r2SCAN+D4 run on V6MoSe14 [Cm] (remark: the magnetic order is undecided) finished: total magnetic moment = 0.00 μB per formula unit
DFT (PBEsol) run on Ca3Y2Hf7Al2Te5 [I4/mmm] finished: total magnetic moment = 0.00 μB per formula unit
r2SCAN+rVV10 run on NbTi₅Te₂ [P4̄m2] finished: total magnetic moment = 0.00 μB per formula unit
r2SCAN+rVV10 run on SnGaBi₂Te₆ [P2₁/m] finished: total magnetic moment = 0.00 μB per formula unit
DFT (PBEsol) run on AlTi₂La₃O₉ [P3̄m1] (remark: another spin order may be lower) finished: total magnetic moment = 1.11 μB per formula unit
DFT (PBEsol) run on SrLiH₂Br [P4/nmm] finished: total magnetic moment = 0.00 μB per formula unit
SCAN run on α-TeVO₄ [P2₁/c] finished: total magnetic moment = 1.00 μB per formula unit
r2SCAN meta-GGA run on TaV3C [Pnma] finished: total magnetic moment = 0.00 μB per formula unit
r2SCAN meta-GGA run on PdNa₄O₃ [P1̄] finished: total magnetic moment = 0.00 μB per formula unit
r2SCAN meta-GGA run on MoMnN₂ [P6₃/mmc] finished: total magnetic moment = 0.00 μB per formula unit
r2SCAN meta-GGA run on TaV2P [Cmcm] finished: total magnetic moment = 0.00 μB per formula unit
DFT (PBEsol) run on ZnCo₄ [I4/m] finished: total magnetic moment = 5.93 μB per formula unit
r2SCAN+U run on Cu₂Pr₂O₅ [Pbam] (remark: 4f moments left out) finished: total magnetic moment = 0.00 μB per formula unit
r2SCAN+U run on Cr₅RbO₈ [C2/m] finished: total magnetic moment = 0.00 μB per formula unit
r2SCAN meta-GGA run on V₂Zr [P6₃/mmc] finished: total magnetic moment = 1.01 μB per formula unit
r2SCAN meta-GGA run on Ti₂MnN₂ [P4/nmm] finished: total magnetic moment = 0.00 μB per formula unit